First-principles data

Zr3Zn (Pm-3m); SCAN (remark: doubtful); mean Fermi velocity: 2.774 10⁵ m/s
BePt₄Ir₄Si₃ (P-43m); r²SCAN; highest zone-centre line's slope with pressure: 3.93 cm⁻¹ per GPa; highest zone-centre line's Grüneisen parameter: 2.10; highest Raman-active line's slope with pressure: 3.93 cm⁻¹ per GPa; least Grüneisen parameter of a zone-centre line above 50 cm⁻¹: 0.68; bulk modulus under hydrostatic pressure: 248 GPa; highest vibration at Γ, without the longitudinal shift: 465 cm⁻¹
K2TcF6 (P-3m1); r²SCAN; distance to the next valence band of its spin: 0.01 eV
BiCaLi (Pnma); a fit to the RPA's screening (on r2SCAN's bands); inverse range of the screening: 1.13 Å⁻¹
TiPtPb (F-43m); r²SCAN; volume: 20.8 Å³ per atom
amorphous Lu48Zr45Ta7 oxide; r2SCAN+rVV10 (remark: a learned potential made the glass; this method failed its lab check; its conductivities tend to be low); Allen-Feldman thermal conductivity (100 K): 0.390 W/(m K); Allen-Feldman thermal conductivity (150 K): 0.538 W/(m K); Allen-Feldman thermal conductivity (200 K): 0.648 W/(m K); Allen-Feldman thermal conductivity (250 K): 0.726 W/(m K); Allen-Feldman thermal conductivity (400 K): 0.847 W/(m K); Allen-Feldman thermal conductivity (500 K): 0.883 W/(m K)
Ti₂W₃Ta₃ (Immm); EAM (force field); volume: 17.1 Å³ per atom
LiNbO3-type zinc metagermanate (R3c); r²SCAN; vibrational free energy (50 K): 71 meV/atom; vibrational free energy (100 K): 70 meV/atom; vibrational free energy (200 K): 62 meV/atom; vibrational free energy (298 K): 48 meV/atom; vibrational free energy (600 K): -31 meV/atom; vibrational free energy (1000 K): -191 meV/atom